Calculations on Sr2ZnPtO6 in C2/m with r2SCAN meta-GGA yield a mean atoms-in-molecules (AIM) basin volume for Sr of 15.8 Å3, a mean atoms-in-molecules (AIM) basin volume for Zn of 8.0 Å3, a mean atoms-in-molecules (AIM) basin volume for Pt of 10.9 Å3 and a mean atoms-in-molecules (AIM) basin volume for O of 12.3 Å3.
Calculations on electrons in Mg3ZnO4 in R-3m with HSE06 with spin–orbit coupling yield a Seebeck coefficient at 300 K and a carrier concentration of 1e+18 cm⁻³ of -363 uV/K, a Seebeck coefficient at 300 K and a carrier concentration of 1e+19 cm⁻³ of -176 uV/K and a Seebeck coefficient at 300 K and a carrier concentration of 1e+20 cm⁻³ of -51 uV/K.